First-principles data

| compound | symmetry | functional | remark | mixing energy relative to Ba2ScNbO6 and Ca2ScNbO6 in the Fm-3m structure [meV atom⁻¹] |
|---|---|---|---|---|
| NbScCaBaO6 | F-43m | PBEsol | doubtful: the cell and its end members may not have kept one structure | 9.282 |